| formula | space group | functional | result |
|---|---|---|---|
| LaNO4 | Pcca | r2SCAN | unit-cell volume (Z = 4) 313.2 Å³; volume per atom 13.05 Å³ |
| Cs4NbO4 | I-4 | rev-vdW-DF2 | unit cell volume (Z = 2) 601.6 Å³; volume per atom 33.42 Å³ |
| LiNi2Pd2Pt4 | Imm2 | PET-OMat-S (machine-learned potential) | unit cell volume 253.3 Å³; number of atoms in the cell 18 |
| Al2CaCu2Mg | P-3m1 | PBEsol | unit cell volume 110.5 Å³; number of formula units Z 1 |